| formula | symmetry | method | result |
|---|---|---|---|
| fluorite titanium dioxide | #225 | DFT-PBEsol | min. optical phonon freq. at Γ (imag. as negative) 37.66 cm^-1 |
| full-Heusler Ru2CrGe | - | DFT-PBE | formation energy from the elements -0.21 eV atom⁻¹ |